Calculated properties

Crystal	Symmetry	Method	Remark	Result
TiSe5	Cmcm	DFT-r2SCAN	-	total spin moment 0.00 μB per formula unit
PrRhI	P-3m1	r2SCAN+D4	4f moments left out	magnetic moment 0.00 μB/formula unit
Mn$_2$AuGe	P4/mmm	r2SCAN+SOC	other calculations of this phase find no net moment	net magnetic moment 8.24 μB/formula unit
Ba$_{17}$Sr$_{12}$	R3m	DFT-r2SCAN	-	net moment per formula unit 1.88 μB
cubic Laves phase HfNi$_2$	-	DFT-r2SCAN	-	total spin moment per formula unit 0.00 μB
Hf3FeIr2	P4/mmm	optB88-vdW	another spin order may be lower	net moment per formula unit 0.78 μB
Sc$_4$N$_3$H$_3$	P$\bar{3}$m1	DFT-r2SCAN	-	magnetic moment 0.00 μB/formula unit
tetragonal Ba$_2$YTaO$_6$	-	DFT-r2SCAN	-	net magnetic moment 0.00 μB per formula unit
Zn$_2$ZrTiN$_4$	P3m1	HSEsol	-	net moment 0.00 μB/formula unit
YCo5	P6/mmm	DFT-PBEsol	-	net magnetic moment 6.82 μB/formula unit
BaAl(BO$_3$)F$_2$	P$\bar{6}$2c	DFT-r2SCAN	-	magnetic moment 0.00 μB/formula unit
Cu$_3$NiO$_4$	Pmn2$_1$	DFT-r2SCAN	another spin order may be lower	magnetic moment per formula unit 2.31 μB
NbGa$_7$Sb$_8$	F$\bar{4}$3m	DFT-r2SCAN	-	magnetic moment 0.00 μB/formula unit
CoCuAl	P3m1	DFT-PBEsol	another spin order may be lower	magnetic moment 0.99 μB per formula unit
MgCr$_3$VS$_8$	R3m	HSE12	-	magnetic moment 9.00 μB/formula unit
KAlF4	P2/c	DFT-r2SCAN	-	total spin moment 0.00 μB/formula unit
AcSiO$_2$N	Cmc2$_1$	DFT-HSE06	-	total spin moment 0.00 μB per formula unit
NiCoFe2Se8	P-1	r2SCAN+rVV10	-	net magnetic moment 3.0 μB per formula unit
ScHfFe$_4$	F$\bar{4}$3m	rev-vdW-DF2	-	net magnetic moment 5.66 μB/formula unit
L10 FeNi	P4/mmm	DFT-PBEsol	-	net magnetisation per formula unit 3.16 Bohr magnetons
TiWN$_3$	R32	DFT-r2SCAN	-	net magnetic moment 0.00 μB per formula unit
CrPd$_5$P	P4/mmm	DFT-r2SCAN	other calculations of this phase find no net moment	total spin moment per formula unit 3.57 μB
cubic PrPd₂Bi	Fm3̄m, #225	DFT-PBEsol	4f moments left out	net magnetic moment 0.00 μB per formula unit
Ti$_3$Nb$_3$Sn$_2$	C222$_1$	DFT-PBE	-	net magnetisation per formula unit 0.00 Bohr magnetons
CrRu$_4$NbN$_6$	P$\bar{3}$m1	DFT-PBEsol	another spin order may be lower	total spin moment per formula unit 1.22 μB
MnZn$_3$	Pm$\bar{3}$m	DFT (LDA)	not the ground state	magnetic moment per formula unit 1.95 μB
brown phase BaNd$_2$CuO$_5$	-	r2SCAN+D4	4f moments left out	net magnetic moment 1.00 μB per formula unit
MnWSb$_7$(BF$_4$)$_7$F$_{36}$	Cmm2	r2SCAN+rVV10	the magnetic order is undecided	total spin moment 5.00 μB per formula unit
MgZnFe2Ti2(PO4)6	R3	r2SCAN+U	-	magnetic moment 0.00 μB/formula unit
EuNi$_2$Ge$_2$	I4/mmm	DFT-r2SCAN	-	net moment per formula unit 0.00 μB
MgZn$_3$Ti$_2$O$_8$	C2/m	DFT-r2SCAN	-	net magnetic moment 0.00 μB/formula unit
MnFe5Se6	P-3m1	DFT (LDA)	another spin order may be lower	total spin moment 2.36 μB/formula unit